r²SCAN run on Ca2NiCuH6 (space group Fm-3m, #225) finished: volume of the unit cell (Z = 4) = 356.8 Å³
r2SCAN+U run on Cs2ZnV3F12 (space group R-3m, #166) finished: volume of the conventional unit cell (hexagonal axes) = 858.1 Å³, number of formula units Z = 3
LDA run on FeRuNi2 (space group Fm-3m, #225) (remark: not the ground state; doubtful) finished: unit-cell volume (Z = 4) = 177.3 Å³, volume per atom = 11.08 Å³
r²SCAN run on Mg6SeS5 (space group C2/m) finished: volume of the conventional unit cell = 434.2 Å³, number of atoms in the cell = 24, volume per atom = 18.09 Å³
RPBE run on Ba3Ti2ZrO9 (space group Cmmm, #65) finished: unit-cell volume (30 atoms) = 422.5 Å³
r²SCAN run on SrAu6Ge (space group R-3m, #166) finished: unit cell volume (hexagonal axes) = 529.4 Å³, number of atoms in the cell = 24
GGA-PBEsol run on TlInAsBr (space group Fmmm, #69) finished: cell volume V = 889.2 Å³, number of formula units Z = 8
r²SCAN run on SrTa2O6 (space group Pbam, #55) finished: unit cell volume (Z = 2) = 240.5 Å³
GFN1-xTB (tight binding) run on rock salt TiC (space group Fm-3m, #225) finished: cell volume (8 atoms) = 78.40 Å³
AM05 run on Bi7Sb (space group R3m) finished: unit cell volume (hexagonal axes) = 825.8 Å³, number of formula units Z = 3
r²SCAN run on Ti2Cd3C (space group P63/mmc, #194) finished: unit cell volume = 202.8 Å³, number of atoms in the cell = 12
SevenNet-0 (machine-learned potential) run on PtNi3Al4 (space group P4/mmm) finished: cell volume V = 101.8 Å³, number of formula units Z = 1
r²SCAN run on FeNiSi4 (space group R-3m) finished: volume of the conventional unit cell (hexagonal axes) = 229.3 Å³, number of formula units Z = 3, volume per atom = 12.74 Å³
GGA-PBEsol run on MnPtNi2 (space group P4/mmm, #123) finished: cell volume V (4 atoms) = 48.40 Å³, volume per atom = 12.10 Å³
r2SCAN+rVV10 run on AgI2Cl4 (space group Imm2, #44) finished: cell volume V = 419.0 Å³, number of atoms in the cell = 14, volume per atom = 29.93 Å³
r2SCAN+rVV10 run on LaHfSbO6 (space group R-3m, #166) finished: cell volume (hexagonal axes, 54 atoms) = 765.7 Å³, volume per atom = 14.18 Å³
MACE-MPA-0 (machine-learned potential) run on ordered Ca0.5Sr0.5HfO3 (space group Pmm2, #25) finished: unit cell volume (10 atoms) = 141.9 Å³
GAM run on Cd2HgMg2S5 (space group R3m, #160) finished: volume of the conventional unit cell (hexagonal axes) = 766.6 Å³, number of formula units Z = 3
PET-OMat-S (machine-learned potential) run on ordered Hf0.5Ti0.5SiS4 (space group I-4m2, #119) finished: volume of the conventional unit cell (24 atoms) = 491.9 Å³
MACE-MPA-0 (machine-learned potential) run on Sn2Sb2O7 (space group P21/c) finished: unit cell volume = 442.7 Å³, number of formula units Z = 2
PET-OMat-S (machine-learned potential) run on BaLa2Fe (space group R-3m, #166) finished: unit-cell volume (hexagonal axes) = 441.4 Å³, number of atoms in the cell = 12, volume per atom = 36.78 Å³
HSE06 run on Y4GaScN6 (space group C2/m) finished: volume of the conventional unit cell = 318.3 Å³, number of atoms in the cell = 24, volume per atom = 13.26 Å³
GGA-PBE run on half-Heusler NbIrGe finished: unit cell volume = 218.2 Å³, number of atoms in the cell = 12
r2SCAN+rVV10 run on Ba5Pt3Sb (space group P3m1, #156) finished: cell volume (9 atoms) = 321.3 Å³, volume per atom = 35.70 Å³
HSE06 run on HfTaInAl (space group P4mm, #99) finished: conventional cell volume = 75.51 Å³, number of formula units Z = 1
SevenNet-l3i5 (machine-learned potential) run on LaRhZnGe2 (space group I-4m2) finished: unit cell volume (Z = 2) = 192.1 Å³, volume per atom = 19.21 Å³
LDA run on CsCl-type NiMn finished: conventional cell volume (Z = 1) = 22.62 Å³, volume per atom = 11.31 Å³
r²SCAN run on Fe3CoNi6 (space group P21/m, #11) finished: unit cell volume (20 atoms) = 218.6 Å³, volume per atom = 10.93 Å³
GGA-PBEsol run on La4ZnAl2 (space group R-3m, #166) finished: cell volume V (hexagonal axes, Z = 3) = 603.0 Å³
r²SCAN run on Ga (space group Cmce, #64) finished: conventional cell volume (8 atoms) = 154.9 Å³
GGA-PBEsol run on ordered Ga0.75Al0.25As (space group Amm2, #38) finished: unit cell volume (16 atoms) = 368.2 Å³, volume per atom = 23.02 Å³
TM run on YIrAl2 (space group Cmcm, #63) finished: unit cell volume (16 atoms) = 297.3 Å³